First-principles data

| Crystal | Space group | Functional | Result |
|---|---|---|---|
| caledonite (Pb5Cu2(CO3)(SO4)3(OH)6) | - | r2SCAN+U+rVV10 | average Bader volume of Pb 22.3 Å³; average Bader volume of Cu 9.5 Å³; average Bader volume of H 1.8 Å³; average Bader volume of C 3.4 Å³; average Bader volume of S 3.6 Å³; average Bader volume of O 14.6 Å³ |
| In3Ti2Hf4 | C2/m, No. 12 | r2SCAN meta-GGA | average Bader volume of Hf 20.0 Å³; average Bader volume of Ti 14.8 Å³; average Bader volume of In 25.6 Å³ |
| Y5GeSe5 | C2/m, No. 12 | r2SCAN+rVV10 | average Bader volume of Y 15.6 Å³; average Bader volume of Ge 34.3 Å³; average Bader volume of Se 34.8 Å³ |
| Au5PtPd6 | Immm, No. 71 | r2SCAN meta-GGA | average Bader volume of Pd 14.9 Å³; average Bader volume of Pt 17.1 Å³; average Bader volume of Au 17.0 Å³ |
| AuRbCsSb | P2_1/m, No. 11 | r2SCAN+rVV10 | average Bader volume of Cs 40.1 Å³; average Bader volume of Rb 30.7 Å³; average Bader volume of Au 34.5 Å³; average Bader volume of Sb 49.4 Å³ |
| Bi6VO12 | R-3 | r2SCAN meta-GGA | average Bader volume of Bi 18.0 Å³; average Bader volume of V 6.5 Å³; average Bader volume of O 13.7 Å³ |
| ordered PdSn0.5Ge0.5 | P2_1/m, No. 11 | r2SCAN meta-GGA | average Bader volume of Pd 18.2 Å³; average Bader volume of Sn 19.2 Å³; average Bader volume of Ge 15.8 Å³ |
| ordered NiSb0.5As0.5 | Pbcm, No. 57 | r2SCAN meta-GGA | average Bader volume of Ni 11.8 Å³; average Bader volume of Sb 20.8 Å³; average Bader volume of As 18.0 Å³ |
| C12H12Cu2N8 | P2_1/c, No. 14 | r2SCAN+rVV10 | average Bader volume of Cu 13.8 Å³; average Bader volume of C 8.3 Å³; average Bader volume of N 16.8 Å³; average Bader volume of H 6.1 Å³ |
| Ni2Mn3FeP6O24 | P1, No. 1 | r2SCAN+U | average Bader volume of Ni 10.2 Å³; average Bader volume of Mn 6.9 Å³; average Bader volume of Fe 7.4 Å³; average Bader volume of P 2.8 Å³; average Bader volume of O 14.5 Å³ |
| BaCa2Ag2 | I4/mmm | r2SCAN meta-GGA | average Bader volume of Ba 34.3 Å³; average Bader volume of Ca 19.2 Å³; average Bader volume of Ag 47.5 Å³ |
| Zn2Ni4Ti3 | P-3m1, No. 164 | r2SCAN meta-GGA | average Bader volume of Ti 10.1 Å³; average Bader volume of Ni 14.4 Å³; average Bader volume of Zn 13.2 Å³ |
| GaNiLa2Si2 | Imm2, No. 44 | r2SCAN meta-GGA | average Bader volume of La 22.2 Å³; average Bader volume of Ni 17.9 Å³; average Bader volume of Ga 21.2 Å³; average Bader volume of Si 22.8 Å³ |
| CsCO | I4/mmm | r2SCAN meta-GGA | average Bader volume of Cs 35.2 Å³; average Bader volume of C 11.2 Å³; average Bader volume of O 16.8 Å³ |
| IrNi2Hf | P4/mmm, No. 123 | r2SCAN meta-GGA | average Bader volume of Hf 11.6 Å³; average Bader volume of Ni 12.1 Å³; average Bader volume of Ir 18.8 Å³ |
| Fe3B4 | Immm | r2SCAN meta-GGA | average Bader volume of Fe 8.6 Å³; average Bader volume of B 7.1 Å³ |
| CrTa2Si6 | C222, No. 21 | r2SCAN meta-GGA | average Bader volume of Ta 13.6 Å³; average Bader volume of Cr 10.7 Å³; average Bader volume of Si 14.2 Å³ |
| Co2Ni3As2 | Ibam | r2SCAN meta-GGA | average Bader volume of Co 10.4 Å³; average Bader volume of Ni 10.6 Å³; average Bader volume of As 14.3 Å³ |
| NpK4S5 | I4/m, No. 87 | r2SCAN+rVV10 | average Bader volume of K 21.1 Å³; average Bader volume of Np 18.5 Å³; average Bader volume of S 35.0 Å³ |
| V2CsBr6 | C2/m, No. 12 | r2SCAN+U+rVV10 | average Bader volume of Cs 39.3 Å³; average Bader volume of V 11.1 Å³; average Bader volume of Br 36.5 Å³ |
| CuK4Si2O7 | P-1, No. 2 | r2SCAN+U | average Bader volume of K 20.0 Å³; average Bader volume of Cu 14.6 Å³; average Bader volume of Si 2.8 Å³; average Bader volume of O 18.0 Å³ |
| Sc2Ni3Si4 | Cmce | r2SCAN meta-GGA | average Bader volume of Sc 10.4 Å³; average Bader volume of Ni 13.5 Å³; average Bader volume of Si 14.9 Å³ |
| ordered Mg2.5Zn0.5Sn2 | P4/mmm, No. 123 | r2SCAN meta-GGA | average Bader volume of Mg 7.6 Å³; average Bader volume of Zn 30.4 Å³; average Bader volume of Sn 39.0 Å³ |
| TiRh2Pd | P4/mmm | r2SCAN meta-GGA | average Bader volume of Ti 9.1 Å³; average Bader volume of Rh 16.0 Å³; average Bader volume of Pd 15.6 Å³ |
| NaH4F5 | I4_1/a, No. 88 | r2SCAN meta-GGA | average Bader volume of Na 8.6 Å³; average Bader volume of H 0.9 Å³; average Bader volume of F 17.0 Å³ |
| K2SiSe3 | C2/m | r2SCAN+rVV10 | average Bader volume of K 22.5 Å³; average Bader volume of Si 8.5 Å³; average Bader volume of Se 42.4 Å³ |
| Cr6SrGe6 | Amm2, No. 38 | r2SCAN meta-GGA | average Bader volume of Sr 16.3 Å³; average Bader volume of Cr 12.8 Å³; average Bader volume of Ge 20.5 Å³ |
| InCoY3 | P-1, No. 2 | r2SCAN meta-GGA | average Bader volume of Y 20.0 Å³; average Bader volume of Co 29.5 Å³; average Bader volume of In 40.8 Å³ |
| FeV3N | Cmcm, No. 63 | r2SCAN meta-GGA | average Bader volume of V 10.2 Å³; average Bader volume of Fe 15.6 Å³; average Bader volume of N 9.6 Å³ |
| FeMo2O10 | P-1, No. 2 | r2SCAN+rVV10 | average Bader volume of Fe 8.3 Å³; average Bader volume of Mo 9.2 Å³; average Bader volume of O 14.5 Å³ |
| RbK4At5 | Immm | r2SCAN+rVV10 | average Bader volume of Rb 30.3 Å³; average Bader volume of K 23.7 Å³; average Bader volume of At 69.8 Å³ |
| InAuCuZr | F-43m, No. 216 | r2SCAN meta-GGA | average Bader volume of Zr 14.3 Å³; average Bader volume of Cu 16.2 Å³; average Bader volume of Au 23.2 Å³; average Bader volume of In 18.2 Å³ |